First-principles data

ScV2O4 (space group P3121) by DFT-r2SCAN => average surface energy of the equilibrium crystal shape 1.22 J/m², equilibrium morphology flatness 1, Wulff shape elongation 1.01, formation energy of a 5 nm nanoparticle -2.809 eV atom⁻¹